Computed values

r²SCAN gives La<sub>6</sub>PdAu<sub>2</sub>N (P2<sub>1</sub>/c, monoclinic) a conventional cell volume (Z = 2) of 567.8 Å³.
r²SCAN+rVV10 predicts that Cs<sub>2</sub>HfCl<sub>6</sub> (P-3m1, trigonal) has a conventional cell volume of 267.0 Å³, a number of atoms in the cell of 9 and a volume per atom of 29.67 Å³.
PET-MAD-S 1.6 (machine-learned potential) predicts that defect chalcopyrite HgGa<sub>2</sub>S<sub>4</sub> has a conventional cell volume of 320.4 Å³ and a number of atoms in the cell of 14.
WC gives Mo<sub>3</sub>Ag (Pm-3m, cubic) a conventional cell volume of 62.19 Å³ and a number of atoms in the cell of 4.